Calculated properties

* monoclinic Lu2AlInO6 [P21/c]: r2SCAN+rVV10 ΔE_f -3.25 eV/atom